DFT results

MACE-MPA-0 (machine-learned potential) gives Co₆CuTi₅ (Immm, No. 71) (uniaxial strain ε = +1.5% along [001]) a total energy per atom referenced to zero strain of 1.245 meV per atom and a uniaxial stress (tension positive) of 2.123 GPa.